Formula, Symmetry, Theory, Remark, Result
orthorhombic B2 Mn1 Nb1, "Pnma, no. 62", r2SCAN meta-GGA, -, elastic constant (C11) 503 GPa; elastic constant (C12) 137 GPa; elastic constant (C13) 113 GPa; elastic constant (C22) 501 GPa; elastic constant (C23) 141 GPa; elastic constant (C33) 505 GPa
monoclinic Al1 Ga2 Sr2, "C2/m, no. 12", r2SCAN meta-GGA, -, elastic constant (C46) -4.1 GPa
monoclinic Hg1 Se3 Zn2, "Cc, no. 9", r2SCAN+rVV10, -, elastic constant (C11) 100 GPa; elastic constant (C12) 48.1 GPa; elastic constant (C13) 40.4 GPa; elastic constant (C22) 101 GPa; elastic constant (C23) 40.1 GPa; elastic constant (C33) 105 GPa
W3NiP4, Pm, r2SCAN meta-GGA, -, elastic constant (C11) 295 GPa; elastic constant (C12) 154 GPa; elastic constant (C13) 182 GPa; elastic constant (C22) 273 GPa; elastic constant (C23) 128 GPa; elastic constant (C33) 372 GPa
orthorhombic B4 W3 Y1, "Pmm2, no. 25", r2SCAN meta-GGA, -, elastic constant (C11) 511 GPa; elastic constant (C12) 122 GPa; elastic constant (C13) 149 GPa; elastic constant (C22) 473 GPa; elastic constant (C23) 165 GPa; elastic constant (C33) 283 GPa
orthorhombic Ca1 Cu3 La1, "Cmcm, no. 63", r2SCAN meta-GGA, -, elastic constant (C11) 69.6 GPa; elastic constant (C12) 37.6 GPa; elastic constant (C13) 40.5 GPa; elastic constant (C22) 66.3 GPa; elastic constant (C23) 49.4 GPa; elastic constant (C33) 80.3 GPa
tetragonal O5 Sc4, "I4/m, no. 87", r2SCAN meta-GGA, -, elastic constant (C16) -23.7 GPa
orthorhombic Co6 Ga1 Mn5, "Cmmm, no. 65", r2SCAN meta-GGA, -, elastic constant (C44) 158 GPa; elastic constant (C55) 160 GPa; elastic constant (C66) 79.8 GPa
monoclinic Al7 Ca3 Ga4, "C2/m, no. 12", r2SCAN meta-GGA, -, elastic constant (C44) 50.7 GPa; elastic constant (C55) 41.9 GPa; elastic constant (C66) 42.3 GPa; elastic constant (C15) 2.3 GPa; elastic constant (C25) 5.2 GPa; elastic constant (C35) -6.6 GPa
TlCoCl3, P63/mmc, r2SCAN+U, elastically unstable, elastic constant (C11) 42.2 GPa; elastic constant (C12) 17.4 GPa; elastic constant (C13) 9.9 GPa; elastic constant (C33) 60.5 GPa; elastic constant (C44) -1.8 GPa
rhombohedral O6 Sc2 Ti1 V1, "R3, no. 146", r2SCAN+U and HSE06, -, elastic constant (C15) -8.6 GPa
monoclinic RbC₄O₂N₂H₃S, "C2/m, no. 12", r2SCAN meta-GGA, -, elastic constant (C44) 8.3 GPa; elastic constant (C55) 7.8 GPa; elastic constant (C66) 3.6 GPa; elastic constant (C15) -2.6 GPa; elastic constant (C25) -5.1 GPa; elastic constant (C35) -9.4 GPa